Computed values

With r2SCAN+rVV10, we obtain for stillwellite-type BGeO5Pr [No. 144] a shear elastic modulus of 72 GPa and a modulus of elasticity in tension of 185 GPa.
Calculations on C11H12N4 [No. 2] with r2SCAN+rVV10 yield a shear elastic modulus of 5.7 GPa, a modulus of elasticity in tension of 14.8 GPa, a Poisson's ratio of 0.29, a volumetric mass density of 1.35 g/cm3, a modulus of hydrostatic compression of 11.2 GPa and a universal anisotropy factor A_U of 6.0.